| crystal | space group | theory | number of electrons in occupied 2p states per O atom | barycentre of the filled part of the O 2p band referenced to the valence band edge E<sub>v</sub> [eV] |
|---|---|---|---|---|
| GaTaO<sub>4</sub> (gallium tantalate) | Pbcn | r2SCAN | 4.9 | -2.46 |